DFT results

Task: estimate the r2SCAN+rVV10 result for Mn1 Ni2 P2 in I4/mmm.
Answer: conventional cell volume 126.0 Å³, number of atoms in the cell 10 and volume per atom 12.60 Å³

Q: What does PET-OMAD-S (machine-learned potential) give for Mo2 Nb4 W3 in P-3m1?
A: The conventional cell volume (9 atoms) is 147.3 Å³.